First-principles data

r²SCAN with HSE06's shift predicts that glassy Al0.73Si0.16Zr0.11O1.635 (remark: a learned potential made the glass) has a calculated Tauc gap of 5.843 eV and a refractive index (633 nm) of 1.702.

r²SCAN with HSE06's shift gives glassy Ge0.21As0.09Te0.09Se0.61 (remark: a learned potential made the glass; this method failed a lab check: Tauc gap, between like materials) a calculated Tauc gap of 1.52 eV.

r²SCAN with HSE06's shift gives glassy Ta0.58La0.42O2.08 (remark: a learned potential made the glass) a calculated Tauc gap of 4.966 eV and a refractive index (633 nm) of 2.062.

r²SCAN with HSE06's shift predicts that glassy Hf0.47Zr0.31Ti0.22O2 (remark: a learned potential made the glass) has a calculated Tauc gap of 4.356 eV and a refractive index (633 nm) of 2.194.

r²SCAN with HSE06's shift predicts that glassy Al0.76Mg0.24O1.38 (remark: a learned potential made the glass) has a calculated Tauc gap of 5.186 eV and a refractive index (633 nm) of 1.666.

r²SCAN with HSE06's shift predicts that glassy Si0.58Al0.36B0.06O1.79 (remark: a learned potential made the glass) has a calculated Tauc gap of 6.541 eV and a refractive index (633 nm) of 1.513.

r²SCAN with HSE06's shift gives glassy SiAlOxNy (Si:Al = 92:8, O:N = 25:75) (remark: a learned potential made the glass) a calculated Tauc gap of 4.919 eV and a refractive index (633 nm) of 1.920.

r²SCAN with HSE06's shift predicts that amorphous Si82Al11B7 oxynitride with 10% N (remark: a learned potential made the glass) has a calculated Tauc gap of 6.403 eV and a refractive index (633 nm) of 1.546.

r²SCAN with HSE06's shift predicts that glassy Nb0.55Ga0.45O2.05 (remark: a learned potential made the glass) has a calculated Tauc gap of 4.444 eV and a refractive index (633 nm) of 1.973.

r²SCAN with HSE06's shift gives amorphous La57Hf43 oxide (remark: a learned potential made the glass) a calculated Tauc gap of 5.311 eV and a refractive index (633 nm) of 2.083.

r²SCAN with HSE06's shift predicts that amorphous Al80Hf20 oxide (remark: a learned potential made the glass) has a calculated Tauc gap of 5.825 eV and a refractive index (633 nm) of 1.770.

r²SCAN with HSE06's shift gives glassy BAlMgSiOxNy (B:Al:Mg:Si = 54:28:13:5, O:N = 75:25) (remark: a learned potential made the glass) a calculated Tauc gap of 5.184 eV and a refractive index (633 nm) of 1.670.